Simulation summary

Crystal	Space group	Functional	Result
B2 RhY	-	r²SCAN	unit-cell volume (Z = 1) 39.90 Å³
Ti2SbP	P63/mmc	r²SCAN	unit-cell volume 144.2 Å³; number of formula units Z 2
Rh$_3$V$_2$	Immm	PBEsol	unit-cell volume (10 atoms) 133.1 Å³
ZrCa$_2$S$_4$	Pbam	r2SCAN+rVV10	unit-cell volume 316.0 Å³; number of formula units Z 2
ScTaSe2Te2	P-6m2	PBE+D3(BJ)	unit-cell volume 148.1 Å³; number of atoms in the cell 6; volume per atom 24.69 Å³
In$_3$Ho	Pm$\bar{3}$m	PBEsol	unit-cell volume (Z = 1) 94.84 Å³
rock salt CaS	Fm$\bar{3}$m	r²SCAN	unit-cell volume 184.6 Å³; number of formula units Z 4
CrLaOS$_2$	Pnma	r2SCAN+rVV10	unit-cell volume (Z = 4) 349.2 Å³
TlGaO$_4$H$_2$	P2$_1$/m	HSE06+D3	unit-cell volume 154.1 Å³; number of formula units Z 2
Ca$_2$STe	P4/mmm	PET-OMat-S (machine-learned potential)	unit-cell volume (4 atoms) 113.3 Å³
NiRb$_2$Te$_2$	Immm	r2SCAN+rVV10	unit-cell volume 330.8 Å³; number of formula units Z 2
Sc$_6$SeS$_5$	C2/m	r²SCAN	unit-cell volume 435.1 Å³; number of formula units Z 2
Ga$_4$Au$_2$ReMn	C2/m	PBEsol	unit-cell volume (Z = 4) 500.1 Å³
Cd3Mg2Se4Te	Imm2	LDA	unit-cell volume 551.6 Å³; number of atoms in the cell 20
CuLi$_4$	I4/mmm	r²SCAN	unit-cell volume (Z = 2) 169.0 Å³
VMoPtNi	Pmmm	PET-OMat-S (machine-learned potential)	unit-cell volume (Z = 1) 54.73 Å³; volume per atom 13.68 Å³